Simulation summary

Calculations on the Cr-Ni compound CrNi$_{4}$ (space group I4/m, No. 87) (keeping the MoNi$_{4}$ lattice) with PBEsol yield a lowest optical phonon at the zone centre (negative if imaginary) of 183.7 cm⁻¹. Calculations on electrons in Hg2P2O7·2H2O (space group P-1) with HSE06+SOC yield a Seebeck coefficient at 600 K (doping 1e+18 per cm³) of -497 μV/K, a Seebeck coefficient at 600 K (doping 1e+19 per cm³) of -302 μV/K and a Seebeck coefficient at 600 K (doping 1e+20 per cm³) of -127 μV/K.